Calculated properties

With DFT-LDA, we obtain for Bi2PbSi [R3m, #160] a unit cell volume (hexagonal axes) of 388.6 Å³ and a number of atoms in the cell of 12. With GGA-PBEsol, we obtain for LaScO3 [P63/mmc] a unit cell volume (10 atoms) of 147.8 Å³ and a volume per atom of 14.78 Å³.